DFT results

Task: estimate the r2SCAN meta-GGA result for HoRuSi (Pnma) (remark: 4f levels left out).
Answer: calculated bandgap energy 0.00 eV